Calculated properties

OsIr₂B₂ (space group I4/mmm), (103) surface / r²SCAN / r²SCAN ΔE_ads(N): -1.04 eV / r²SCAN ΔE_ads(O): -0.69 eV / difference in adsorption energies (N minus O) at the r²SCAN level: -0.35 eV